First-principles data

Fe₅VP₆O₂₄ (space group P1, triclinic) by r2SCAN+U => V_zz at the V nucleus -10.1 ×10²¹ V/m², EFG asymmetry (V) 0.02, magnitude of C_Q(V) 12.7 MHz, maximum vanadium nuclear quadrupole resonance (NQR) frequency 2.72 MHz
Ag₂Mg₂Ca (space group I4/mmm, tetragonal) by r²SCAN => V_zz at the Ca nucleus 1.29 ×10²¹ V/m², EFG asymmetry (Ca) 0.00, magnitude of C_Q(Ca) 1.27 MHz, maximum calcium nuclear quadrupole resonance (NQR) frequency 0.273 MHz, V_zz at the Mg nucleus -0.04 ×10²¹ V/m², EFG asymmetry (Mg) 0.00
Pt₂Co₃Nb₂ (space group C2/m, monoclinic) by r²SCAN => V_zz at the Nb nucleus 3.85 ×10²¹ V/m², EFG asymmetry (Nb) 0.91, magnitude of C_Q(Nb) 29.8 MHz, maximum niobium nuclear quadrupole resonance (NQR) frequency 4.62 MHz
PdSbSe (space group P2₁3, cubic) by r²SCAN => V_zz at the Sb nucleus 24.2 ×10²¹ V/m², EFG asymmetry (Sb) 0.00, magnitude of C_Q(Sb) 318 MHz, maximum antimony nuclear quadrupole resonance (NQR) frequency 95.3 MHz, V_zz at the Se nucleus 9.14 ×10²¹ V/m², EFG asymmetry (Se) 0.00